First-principles data

At the r2SCAN+rVV10 level, BaAu4Bi4 (#137) shows a perceptual lightness L* of 82, an a* (CIELAB colour) of 0.00, a CIELAB b* of -1 and a metric chroma C*ab of 1.
According to r2SCAN meta-GGA, Ti3Zn2Al2 (#71) has a main component Vzz of the EFG tensor at Zn of 4.02 ×10²¹ V/m², a Zn quadrupolar asymmetry parameter ηQ of 0.17, a modulus of the zinc nuclear quadrupole coupling e²Qq/h of 11.9 MHz, a highest zero-field quadrupole resonance frequency of the Zn nuclei of 3.53 MHz, a main component Vzz of the EFG tensor at Al of 2.37 ×10²¹ V/m² and an Al quadrupolar asymmetry parameter ηQ of 0.18.
According to r2SCAN meta-GGA, Mg2Ti4CN (#164) (-1% uniaxial strain along [0001]) has a D(E) averaged from about 0.2 eV below to about 0.2 eV above EF of 0.599 states/eV per atom, a strain energy of 1.050 meV atom⁻¹ and a stress along the uniaxial loading direction (positive for tension) of -2.099 GPa.
According to r2SCAN+U+rVV10, K4CrBr6 (#15) has a saturation magnetisation μ_0M_s of 0.13 T.
In the lab, RbBr (Fm-3m) shows a bulk modulus of 13 GPa (rocksalt, 293 K). At the LAK level, B1 rubidium bromide shows a compression modulus of 17 GPa.
According to r2SCAN meta-GGA, SrPdSn2 (#166) has an intraband plasma frequency of 4.50 eV, a vF,rms of 8.32 ×10⁵ m/s, a ρλ of 20.5 ×10⁻¹⁶ Ω m², a minimum plasma energy ħω_p of 3.45 eV, a largest principal value of ωp of 4.95 eV and a product of bulk resistivity and mean free path (ρ0λ) along the optimal axis of 17.3 ×10⁻¹⁶ Ω m².
According to r2SCAN meta-GGA, YMgPd2As2 (P63/mmc) has a ħω_p (intraband, unscreened) of 4.40 eV, a lowest unscreened intraband plasma energy over electric-field directions of 3.35 eV, an energy of the lowest-lying plasmon of 14.37 eV, a total solar absorptance of an opaque surface of 53 %, a daylight transmission at 10 nm thickness of 41 % and a width of the energy range where the principal components of Re ε differ in sign of 0.00 eV.
At the r2SCAN meta-GGA level, RbPu4O12 (#12) shows an E_above_hull of 115 meV atom⁻¹, a crystal binding energy relative to isolated atoms of 5.45 eV atom⁻¹, a density of 6.94 g/cm³ and a DFT+SOC formation energy of -2.724 eV atom⁻¹.